Computed values

* HfMnIn5 in P4/mmm: r²SCAN g(EF) 0.35 per eV per atom
* monoclinic YBiO4 in P2/c, substitutional Mg on the Y site (MgY), equilibrated with the crystal's decomposition phases: r²SCAN with HSE06 band edges (remark: further charges may be stable) charge-state +3 formation energy (EF at the VB maximum) -1.06 eV, charge-state +2 formation energy (EF at the VB maximum) -0.01 eV, charge-state +1 formation energy (EF at the VB maximum) 1.12 eV, charge-state 0 formation energy (EF at the VB maximum) 2.57 eV, charge-state -1 formation energy (EF at the VB maximum) 3.32 eV
* BaZr(BO3)2 in R-3c, electrons: HSE06 + SOC peak τ-scaled power factor σS²/τ at 300 K 5.1 ×10¹⁰ W/(m K² s), peak τ-scaled power factor σS²/τ at 600 K 13 ×10¹⁰ W/(m K² s), peak τ-scaled power factor σS²/τ at 900 K 19 ×10¹⁰ W/(m K² s)
* HfNb2N in P4/nmm, +3% biaxial strain in the (001) plane, other dimensions held: LDA (remark: doubtful: the average over energy may be far from the value at the Fermi level itself, and can even change the other way) density of states N(E) averaged over approximately EF ± 0.2 eV 0.745 states/eV per atom